Compound	Space group	Theory	Result
hexagonal Ca₂Cu₉Y	P6₃/mmc, #194	DFT (r2SCAN)	Im ε_inter at ħω = 0.5 eV 127; Im ε_inter at ħω = 0.75 eV 66; Im ε_inter at ħω = 1 eV 33; Im ε_inter at ħω = 1.25 eV 19; Im ε_inter at ħω = 1.5 eV 13; Im ε_inter at ħω = 2 eV 9.6
tetragonal Ca₂Ir₃NiSi₄	P4̄m2, #115	DFT (r2SCAN)	Im ε_inter at ħω = 3 eV 9.6; Im ε_inter at ħω = 5 eV 4.7
tetragonal AgAu₆Pt	P4/mmm, #123	DFT (r2SCAN)	Im ε_inter at ħω = 0.5 eV 124; Im ε_inter at ħω = 0.75 eV 41; Im ε_inter at ħω = 1 eV 17; Im ε_inter at ħω = 1.25 eV 13; Im ε_inter at ħω = 1.5 eV 13; Im ε_inter at ħω = 2 eV 11
tetragonal Ag₄Zn₅	I4/mmm, #139	DFT (r2SCAN)	Im ε_inter at ħω = 0.5 eV 34; Im ε_inter at ħω = 0.75 eV 18; Im ε_inter at ħω = 1 eV 11; Im ε_inter at ħω = 1.25 eV 7.2; Im ε_inter at ħω = 1.5 eV 13; Im ε_inter at ħω = 2 eV 11
LaRuGa3	Pm-3m	DFT (r2SCAN)	Im ε_inter at ħω = 0.5 eV 16; Im ε_inter at ħω = 0.75 eV 20; Im ε_inter at ħω = 1 eV 28; Im ε_inter at ħω = 1.25 eV 20; Im ε_inter at ħω = 1.5 eV 14; Im ε_inter at ħω = 2 eV 14
hexagonal Ni₃ZnZr₂	P6₃/mmc, #194	DFT (r2SCAN)	Im ε_inter at ħω = 3 eV 14; Im ε_inter at ħω = 5 eV 6.4
tetragonal CdDy₂Pd₂	P4/mbm, #127	DFT (r2SCAN)	Im ε_inter at ħω = 3 eV 11; Im ε_inter at ħω = 5 eV 5.8
rhombohedral InS₂Zr	R3m, #160	DFT (r2SCAN)	Im ε_inter at ħω = 3 eV 10; Im ε_inter at ħω = 5 eV 8.1